Computed values

## orthorhombic F3Y (Pnma), diffusion of fluorine-site oxygen via fluorine vacancies, q = 0
DFT (r2SCAN) results
migration barrier for 3D percolation: 0.49 eV
highest TS energy among impurity hops: 0.47 eV

## YHf (P4/nmm)
r2SCAN+D4 results
largest principal plasma frequency: 3.45 eV
ρ0λ: 13.1 10⁻¹⁶ Ω m²
resistivity times electron mean free path along the axis where the product is smallest: 12.9 10⁻¹⁶ Ω m²
(ρλ)_max (worst axis): 13.6 10⁻¹⁶ Ω m²

## NbP2Se8 (P-4n2)
r2SCAN+rVV10 results
energy above the convex hull: 0.0 meV atom⁻¹
cohesive energy of the solid: 3.55 eV/atom
D_calc: 4.23 g/cm3

## Li3NpPb2S6 (C2/m)
DFT (r2SCAN) results
b-axis hole effective mass: 0.93 m₀
mh* (11° from a*): 1.9 m₀
hole band mass in a direction inclined at 11° to [001]: 4.4 m₀

## film of R-3m NaScO2(10-14) on Pm-3m LaAlO3(110)
r2SCAN+rVV10 with HSE06 band edges results
valence-band offset (NaScO2 minus LaAlO3): 0.32 eV
conduction-band offset (NaScO2 minus LaAlO3): 1.23 eV

## CaMg6O8V (P4/mmm), Va_Mg (q = 0) center (site 3 of 3), supercell size: 32 atoms
DFT (r2SCAN) results
total spin moment per cell: 4 μB
maximum atom-resolved spin moment: 1.615 μB

## CeHS (P6_3/mmc), at the lattice parameters of CeSeH
MACE-MPA-0 (machine-learned potential) results
lowest zone-centre optic mode frequency (negative when imaginary): 78.27 cm-1

## F5GdK2 (Pnma)
DFT (r2SCAN) results
specific heat at constant volume at 298 K: 0.548 J g⁻¹ K⁻¹

## AlNi8Zr3 (R3m)
DFT (r2SCAN) results
volume: 13.3 Å³ per atom

## CuF5K (Immm)
DFT (r2SCAN) results
electron effective mass: 0.83 m₀

## Ir3Se6Te2 (R-3)
DFT (r2SCAN) results
second-largest principal plasma energy ħω_p as a fraction of the largest: 1
planar-surface αs: 59 %
T_vis (daylight, 200 nm thick film): 0.00 %
negative of the ratio of the real to the imaginary part of the permittivity at 555 nm: 0.00
reflectance at 555 nm: 41 %
reflectivity difference ΔR between polarisations at λ = 555 nm: 5 points

## Tl6Te3S (C2/m)
r2SCAN+rVV10 results
theoretical fundamental gap including spin–orbit effects: 0.00 eV

## Ag2GeHgS4 (Pc)
DFT (r2SCAN) results
elastic stiffness C44: 12.9 GPa
elastic stiffness C55: 14.2 GPa
elastic stiffness C66: 12.9 GPa
elastic stiffness C15: 1.0 GPa
elastic stiffness C25: 0.1 GPa
elastic stiffness C35: 0.6 GPa

## IrLiSbSc (F-43m)
DFT (r2SCAN) results
theoretical smallest same-k valence-to-conduction gap with SOC: 1.13 eV

## β-B2Mo (R-3m)
rSCAN results
theoretical energy gap: 0.00 eV
lab value: B2Mo (phase not stated): band gap 0 eV (a metal, no gap)

## Bi2Cs3NdTe6 (C2/m)
r2SCAN+rVV10 results
remark: 4f levels left out
energy above the convex hull: 6 meV atom⁻¹
D_calc: 5.86 g/cm3
E_form (SOC): -1.008 eV/atom

## Cl5CsCuRb2 (Ibam)
hybrid DFT (HSE06) results
theoretical minimum direct energy gap: 2.34 eV

## bridgmanite (MgO3Si) (Pnma), Mg_Si center
r2SCAN with HSE06 band edges results
remark: further charges may be stable
number of unpaired electrons in the -1 charge state: 1
number of unpaired electrons in the -2 charge state: 0.00

## AuSn4Sr2Zn3 (P-4m2)
DFT (r2SCAN) results
DOS at EF with SOC: 0.28 per eV per atom

## NaGe(CO3)(PO4) (P21/m)
DFT (r2SCAN) results
4s-projected electron count per Ge site in the occupied bands: 0.6
DOS-weighted average of E − E_VBM over occupied Ge 4s states: -9.11 eV
4p-projected electron count per Ge site in the occupied bands: 1.0
DOS-weighted average of E − E_VBM over occupied Ge 4p states: -6.17 eV
2p-projected electron count per C site in the occupied bands: 1.4
DOS-weighted average of E − E_VBM over occupied C 2p states: -5.06 eV

## (110) F6Rb2Si surface (Fm-3m), outermost layer 2 F, subsurface Rb2SiF2, from the bulk band edges
DFT (r2SCAN) results
CBM depth below vacuum: 0.63 eV

## Ti (R-3m), (11-20) surface, 5.8 Å film
DFT (LDA) results
density of electronic states g(E) within roughly 0.2 eV on either side of the Fermi level: 1.380 states/eV per atom

## cinnabar-type HgSe, Si_Se center, on 1 of 12 sublattice sites
HSE06+D3(BJ) results
theoretical E_gap (HOMO-LUMO): 0.491 eV

## AsB5N2P2 (I-4m2)
optB88-vdW results
hole conductivity effective mass (directional harmonic mean): 0.289 m₀

## AgPd8Se2 (Cm)
DFT (r2SCAN) results
mean Bader charge on palladium atoms: -0.01 e
mean Bader charge on silver atoms: 0.13 e
mean Bader charge on selenium atoms: -0.04 e

## CaRu2Si4Sr (Pm), Si 2p level, reference: silicon, in space group 227
DFT (r2SCAN) results
EB referred to the Fermi level: 98.67 eV
BE shift: -0.12 eV
core-level shift excluding final-state screening: 0.20 eV
final-state contribution to the CLS: -0.32 eV

## (190) GaNO2Zn2 surface (Cmc2_1)
DFT (r2SCAN) results
surface energy per unit area: 1.42 J m-2

## PaCuGe (P-6m2)
DFT (r2SCAN) results
wavelength of the reflectance dip: 740 nm
reflectance at the dip minimum: 50 %

## Sr2CoRh2 (Immm)
DFT (r2SCAN) results
maximum sphere-projected spin moment: 2.05 μB

## (130) HfS5Sr2Zn surface (Cmc2_1), outermost layer S, subsurface S and S
DFT (r2SCAN) results
offset of occupied surface levels above the VB edge: 0.10 eV
mean in-plane tensile surface stress: -0.3 N/m

## AlFe (P4/mmm)
DFT (r2SCAN) results
remark: without LO-TO splitting
maximum zone-center phonon frequency (no LO-TO splitting): 342 cm-1

## (100) Ga2La5 surface (C2/c), 8.0 Å thick film
DFT (r2SCAN) results
work function: 2.56 eV